DFT results

Calculations on In2Ni2BiSb (P-4m2) with PET-OMat-S (machine-learned potential) yield a cell volume V (Z = 1) of 128.7 Å³.